NaInPaCl6 in P-31c, No. 163 by r2SCAN+rVV10 -> formation energy relative to the convex hull 18 meV/atom, atomisation energy per atom 4.02 eV atom⁻¹, crystallographic density Dx 3.43 g/cm3, SOC-corrected formation energy -1.957 eV atom⁻¹
VSF3 in P21/c, No. 14 by r2SCAN+U -> average volume per atom 14.8 Å³/atom
Y2Zr2O5Se2 in I4/mmm by r2SCAN meta-GGA (remark: without LO-TO splitting) -> highest Γ-point phonon frequency 825 1/cm
Ca3MnBi2O9 in P-3m1 by HSEsol -> magnetization M 0.22 μB per atom
ZnPdF6 (01-12) deposited on YScO3 (110) by r2SCAN+rVV10 -> interface separation energy 1.70 J m-2, closest atomic contact across the interface 1.95 Å, interfacial dipole shift 2.95 eV
LiSc2Te3 in Immm, No. 71 by r2SCAN meta-GGA (remark: 84% if the elements aren't told apart) -> fraction of the Wulff shape covered by the predominant {hkl} family 60 %
SrSbS2Cl in C2/m by r2SCAN+SOC (remark: doubtful: it includes the strain energy of another functional's geometry) -> formation energy per atom -1.45 eV atom⁻¹
BaFe2Si2(101) surface in I4/mmm, No. 139, film 15.2 angstroms in thickness by SOGGA (remark: doubtful) -> electron work function 3.55 eV
La2IrPd in P21/m by r2SCAN meta-GGA -> avg. Bader charge (La) 1.40 e, avg. Bader charge (Ir) -1.65 e, avg. Bader charge (Pd) -1.14 e
Cs2RbHg3F12 in C2 by r2SCAN meta-GGA -> size of the spin moment per mercury atom with spin-orbit interaction included 0.25 μ_B
GeAsSe in Pnna, No. 52, I incorporated on the Se sublattice by HSE06 hybrid DFT -> trap level Et − Ev (+/−) 1.67 eV, trap depth Ec − Et (+/−) 0.63 eV
Ag2CdSnS4 in Pmn21, No. 31, n-type carriers by HSE06 with spin–orbit coupling -> Seebeck coefficient at 600 K and a carrier concentration of 1e+18 cm⁻³ -362 uV/K, Seebeck coefficient at 600 K and a carrier concentration of 1e+19 cm⁻³ -178 uV/K, Seebeck coefficient at 600 K and a carrier concentration of 1e+20 cm⁻³ -57 uV/K
CsFe2S3 in Cmcm, No. 63 by r2SCAN with spin–orbit coupling -> orbital contribution to the Fe magnetic moment with spins oriented along [0.04 1 0] 0.033 μ_B, orbital contribution to the Fe magnetic moment with spins oriented along [1 −0.02 0] 0.032 μ_B
Si2N2O, Na migration by the interstitial mechanism, orthorhombic, charge +1 by RPA+ on r2SCAN's orbitals (remark: this method missed its lab check) -> migration energy barrier in the [0 0 1] direction 0.56 eV
Im-3m Na(110) on Pm-3m ScPt(110), fit 2 by r2SCAN+rVV10 -> interface separation energy 1.03 J m-2, closest atomic contact across the interface 2.90 Å, contact potential difference (CPD) -0.791 eV
ScInO3 in R-3, No. 148 by r2SCAN meta-GGA -> average Sc vibrational frequency ωav 286 1/cm, average In vibrational frequency ωav 173 1/cm, average O vibrational frequency ωav 423 1/cm
Ba2Ag2S2Se(001) surface in C2/m, No. 12, film 17.8 angstroms in thickness by rev-vdW-DF2 (remark: doubtful: it includes the strain energy of another functional's geometry) -> surface energy 0.42 J m-2
BaIrPdGa2 in P4/nmm by r2SCAN meta-GGA -> Fermi-level density of states 0.53 per eV per atom
Ba2Co2O5 in I41/amd by r2SCAN meta-GGA -> average volume per atom 15.5 Å³/atom
CrC4 in P4/mnc by SCAN+rVV10 -> average volume per atom 9.6 Å³/atom
BaCuIn in Pnma, No. 62 by r2SCAN meta-GGA -> ρλ along the worst axis 67.2 ×10⁻¹⁶ Ω m²
HfRhZn2 in Pmmn, No. 59 by r2SCAN meta-GGA -> absorption cross section per unit volume of a small sphere in water from 400 to 700 nm 12 μm²/μm³, absorption cross section per unit volume of a small sphere in water from 700 to 1350 nm 4.3 μm²/μm³
InAl4Sb5 in Imm2, No. 44, -1.5% isotropic strain within the (001) plane by PET-OMAD-S (machine-learned potential) -> strain energy Es 3.112 meV/atom, average in-plane stress (tensile positive) -1.096 GPa
CaMgZn in Pnma, No. 62 by r2SCAN meta-GGA -> avg. Bader vol. (Ca) 16.3 Å³, avg. Bader vol. (Mg) 12.5 Å³, avg. Bader vol. (Zn) 44.7 Å³